First-principles data

compound, space group, system, method, remark, result
V(SH)S, P21/m, -, r2SCAN+rVV10, elastically unstable, mass density 2.88 g/cc
ordered InAs₀.₅P₀.₅, P4̄m2, antisite phosphorus on the indium sublattice (P_In), r2SCAN+rVV10 with HSE06 band edges, -, unpaired-spin count for q = +2 0.00; unpaired-spin count for q = +1 1; unpaired-spin count for q = 0 0.00
Ba₂MgSb₂, Ibam, T = 600 K, r2SCAN+rVV10, -, phonon frequency at 50% of cumulative κ_lat (grain size 100 nm) 38 1/cm; phonon frequency at 90% of cumulative κ_lat (grain size 100 nm) 91 1/cm
LaFe₁₂B₆, R3̄m, -, r2SCAN + spin-orbit coupling, -, magnetocrystalline anisotropy constant -0.89 MJ/m³; MCA energy -0.095 meV per magnetic atom; net spin magnetization 1.48 T
CaScIn2, P4/mmm, -, DFT-r2SCAN, -, optical absorption per unit volume of a small spherical particle in water between 400 and 700 nm 17 μm²/μm³; optical absorption per unit volume of a small spherical particle in water between 700 and 1350 nm 7.3 μm²/μm³
Sc₄MgRhCu₂, R3̄m, -, DFT-r2SCAN, -, scandium 3d density of states at the Fermi energy per eV per scandium atom 0.89; rhodium 4d density of states at the Fermi energy per eV per rhodium atom 0.21; copper 3d density of states at the Fermi energy per eV per copper atom 0.13
Cs₂NaLiTe₂, P4̄m2, -, r2SCAN+rVV10 shifted to the HSE06 gap, -, absorption threshold for vertical transitions at α = 1 μm⁻¹ 3.14 eV; calculated onset energy in excess of the band gap Eg 0.11 eV; absorption threshold for vertical transitions at α = 10 μm⁻¹ 3.73 eV; absorption coefficient at 589 nm from direct transitions 0.00 per μm; photovoltaic efficiency limit of a 0.5 μm film from direct optical transitions 3.0 %
SnNbF₆, C2/m, -, DFT-r2SCAN, -, average Bader volume of Sn 20.8 Å3; average Bader volume of Nb 10.7 Å3; average Bader volume of F 17.3 Å3